Computed values

Q: What does r²SCAN give for aluminum (Al) [R-3m]?
A: The crystal density is 1.913 g/cm^3, the ⟨d_NN⟩ is 2.611 Å, the lattice parameter a is 7.100 Å, the lattice parameter c is 19.31 Å and the average distance from the Al site to its first coordination shell is 2.690 Å.
Experiment gives Al (Fm-3m) a density of 2.699 g/cm³ (298 K, hard drawn).

Task: estimate the GGA-PBEsol result for BaSrZrNbO6 [P4mm].
Answer: crystal density 6.08 g/cm^3, energy relative to the most stable decomposition products 40 meV atom⁻¹ and DOS at E_F 0.20 per eV per atom